First-principles data

Y₃CBi (space group #63) was studied in r²SCAN, where its unit cell volume equals 486.8 Å³ and its number of atoms in the cell equals 20. Within SOGGA11, CdZr₅ (space group #65) is found to have a cell volume (Z = 2) of 277.3 Å³. KCsPH₅ (space group #8) was studied in HSE06, where its unit cell volume (16 atoms) equals 331.1 Å³. Al₂GeO₅ (space group #63) was studied in r²SCAN, where its unit cell volume equals 315.2 Å³, its number of atoms in the cell equals 32 and its volume per atom equals 9.850 Å³. Within PET-OMat-S (machine-learned potential), Al₈Ru₅CoPt₂ (space group #139) is found to have a cell volume (32 atoms) of 434.2 Å³ and a volume per atom of 13.57 Å³. CaZrO2Se (space group P4/mmm) was studied in MACE-MPA-0 (machine-learned potential), where its unit-cell volume equals 95.51 Å³ and its number of formula units Z equals 1. Within TM, YNa₂KCl₆ (space group #148) is found to have a conventional cell volume (hexagonal axes, 30 atoms) of 853.6 Å³. Ga₂CaS₃Se (space group #1) was studied in SOGGA, where its volume of the unit cell equals 157.9 Å³ and its number of atoms in the cell equals 7. RbBF₄ (space group #63) was studied in PBEsol, where its volume of the conventional unit cell (24 atoms) equals 435.5 Å³ and its volume per atom equals 18.15 Å³. SnMgO₂ (space group #99) was studied in PBE+D3(BJ), where its unit cell volume equals 68.30 Å³ and its number of formula units Z equals 1. Within PBEsol, V4Al3 (space group I4/mmm) is found to have a conventional cell volume of 196.4 Å³, a number of atoms in the cell of 14 and a volume per atom of 14.03 Å³. Within r2SCAN+U, TiOTe (space group #198) is found to have a volume of the conventional unit cell (Z = 4) of 198.1 Å³. SnPbS₂ (space group #12) was studied in PET-OMat-S (machine-learned potential), where its unit cell volume (Z = 6) equals 624.7 Å³. Within PET-MAD-S 1.6+D3(BJ) (machine-learned potential), BiCuPCl (space group #156) is found to have a cell volume (4 atoms) of 102.1 Å³ and a volume per atom of 25.51 Å³. Within rev-vdW-DF2, GaInN₂ (space group #160) is found to have a conventional cell volume (hexagonal axes) of 334.9 Å³ and a number of atoms in the cell of 24. NbK₂Cl₃Br₃ (space group #160) was studied in PBE, where its volume of the unit cell (hexagonal axes, Z = 3) equals 846.6 Å³ and its volume per atom equals 31.36 Å³.